## cesium dititanate in #12
Boltzmann equation in r2SCAN results
coherence fraction κ_C/(κ_P + κ_C) at 300 K from r2SCAN BTE calculations: 9.36 %
anisotropy factor κ_lat(max)/κ_lat(min) at T = 300 K from the BTE with the r2SCAN meta-GGA: 2.63
lowest directional κ_L at 300 K (r2SCAN, phonon BTE): 1.31 W/mK
⟨Γ/ω⟩ (phonon BTE, r2SCAN, 300 K): 3.25 %
mean phonon thermal conductivity at 300 K calculated with the r2SCAN functional: 2.52 W/mK

## CaHfB2O6 in #148
Boltzmann equation in r2SCAN results
coherence fraction κ_C/(κ_P + κ_C) at 300 K from r2SCAN BTE calculations: 3.57 %
anisotropy factor κ_lat(max)/κ_lat(min) at T = 300 K from the BTE with the r2SCAN meta-GGA: 1.61
lowest directional κ_L at 300 K (r2SCAN, phonon BTE): 4.83 W/mK
⟨Γ/ω⟩ (phonon BTE, r2SCAN, 300 K): 1.62 %
mean phonon thermal conductivity at 300 K calculated with the r2SCAN functional: 6.79 W/mK

## VLaN3 in #1
Boltzmann equation in r2SCAN results
coherence fraction κ_C/(κ_P + κ_C) at 300 K from r2SCAN BTE calculations: 3.11 %
anisotropy factor κ_lat(max)/κ_lat(min) at T = 300 K from the BTE with the r2SCAN meta-GGA: 1.65
lowest directional κ_L at 300 K (r2SCAN, phonon BTE): 5.25 W/mK
⟨Γ/ω⟩ (phonon BTE, r2SCAN, 300 K): 1.54 %
directionally averaged lattice thermal conductivity κ_L at 300 K from the r2SCAN phonon BTE: 6.83 W/mK
isotropically averaged lattice contribution to the thermal conductivity for a crystallite size of 20 nm at 300 K (DFT, r2SCAN): 2.76 W/mK